TlSc23Se24S24 (space group P1)
functional: DFT (r2SCAN)
total magnetic moment per formula unit: 0.00 μB

Nb2Cr4C3 (space group P2_1/m)
functional: DFT (r2SCAN)
total magnetic moment per formula unit: 0.00 μB

YAs2P3 (space group P2_1/m)
functional: DFT (r2SCAN)
total magnetic moment per formula unit: 0.00 μB

TbCuOS (space group P4/nmm)
functional: DFT (r2SCAN)
remark: 4f moments left out
total magnetic moment per formula unit: 0.00 μB